{"compound": "Ga2SnI2", "space_group": "I-4m2", "method": "r2SCAN+rVV10", "cell volume [Å³]": 347.4, "number of formula units Z": 2, "volume per atom [Å³]": 34.74}
{"compound": "Ca₂HfN₄Zr", "space_group": "P2/m, No. 10", "method": "DFT (r2SCAN)", "unit cell volume (8 atoms) [Å³]": 105.1}
{"compound": "GePd₃Sr", "space_group": "Imma, No. 74", "method": "DFT (r2SCAN)", "unit-cell volume (20 atoms) [Å³]": 416.0}
{"compound": "8H hexagonal perovskite Ba₄LiO₁₂Ta₃", "method": "DFT (PBEsol)", "cell volume V (Z = 2) [Å³]": 547.2}
{"compound": "Al₈CN₆O", "space_group": "Pmn2₁, No. 31", "method": "DFT (r2SCAN)", "cell volume V (32 atoms) [Å³]": 338.6}
{"compound": "Fe7Ni", "space_group": "Pmmm", "method": "DFT (PBEsol)", "conventional cell volume (Z = 1) [Å³]": 87.82}
{"compound": "zinc-blende HgSe", "space_group": "F-43m", "method": "r2SCAN+D4", "unit cell volume [Å³]": 233.6, "number of formula units Z": 4, "volume per atom [Å³]": 29.20}
{"compound": "Ca₃N₂₆", "space_group": "P-1, No. 2", "method": "DFT (r2SCAN)", "unit-cell volume (29 atoms) [Å³]": 529.8}
{"compound": "Sb₅Sc₆Se", "space_group": "C2/m, No. 12", "method": "DFT (r2SCAN)", "unit cell volume (Z = 2) [Å³]": 590.4}
{"compound": "CaPb₃", "space_group": "Pm-3m, No. 221", "method": "DFT (PBEsol)", "cell volume (4 atoms) [Å³]": 115.2}
{"compound": "Na₆OS₅", "space_group": "P31m, No. 157", "method": "DFT (r2SCAN)", "unit-cell volume [Å³]": 252.3, "number of atoms in the cell": 12}
{"compound": "CdThF6", "space_group": "Fm-3m", "method": "r2SCAN+D3(BJ)", "conventional cell volume [Å³]": 705.1, "number of atoms in the cell": 32}